Calculated properties

Calculations on 1T-PtSe2 (space group P-3m1) with r2SCAN+rVV10 yield a Pt root mean square displacement (1D RMSD) at 0 K of 0.029 Å and a Se root mean square displacement (1D RMSD) at 0 K of 0.038 Å.
Calculations on MgAl2O4 (space group P3m1) with r2SCAN yield a Mg root mean square displacement (1D RMSD) at 0 K of 0.046 Å, an Al root mean square displacement (1D RMSD) at 0 K of 0.042 Å and an O root mean square displacement (1D RMSD) at 0 K of 0.049 Å.
With r2SCAN, we obtain for orthorhombic SrMgSn (space group Pnma, No. 62) a Sr root mean square displacement (1D RMSD) at 0 K of 0.046 Å, a Mg root mean square displacement (1D RMSD) at 0 K of 0.063 Å and a Sn root mean square displacement (1D RMSD) at 0 K of 0.040 Å.
Calculations on hexagonal Hf5Ge3 (space group P6_3/mcm, No. 193) with r2SCAN yield a Hf root mean square displacement (1D RMSD) at 0 K of 0.030 Å and a Ge root mean square displacement (1D RMSD) at 0 K of 0.037 Å.
Calculations on orthorhombic Sn(SCN)F (space group Pnma, No. 62) with r2SCAN+rVV10 yield a Sn root mean square displacement (1D RMSD) at 0 K of 0.047 Å, a C root mean square displacement (1D RMSD) at 0 K of 0.071 Å, a N root mean square displacement (1D RMSD) at 0 K of 0.087 Å, a S root mean square displacement (1D RMSD) at 0 K of 0.069 Å and a F root mean square displacement (1D RMSD) at 0 K of 0.073 Å.
With r2SCAN, we obtain for triclinic CsPr(CO3)2 (space group P-1, No. 2) a Cs root mean square displacement (1D RMSD) at 0 K of 0.047 Å, a Pr root mean square displacement (1D RMSD) at 0 K of 0.034 Å, a C root mean square displacement (1D RMSD) at 0 K of 0.054 Å and an O root mean square displacement (1D RMSD) at 0 K of 0.067 Å.
With r2SCAN, we obtain for SrHfF6 (space group P21/c) a Sr root mean square displacement (1D RMSD) at 0 K of 0.043 Å, a Hf root mean square displacement (1D RMSD) at 0 K of 0.033 Å and a F root mean square displacement (1D RMSD) at 0 K of 0.071 Å.
With r2SCAN, we obtain for orthorhombic ordered Mg0.875Cd0.0625Zn0.0625O (space group Pmmm, No. 47) a Mg root mean square displacement (1D RMSD) at 0 K of 0.048 Å, a Cd root mean square displacement (1D RMSD) at 0 K of 0.032 Å, a Zn root mean square displacement (1D RMSD) at 0 K of 0.039 Å and an O root mean square displacement (1D RMSD) at 0 K of 0.052 Å.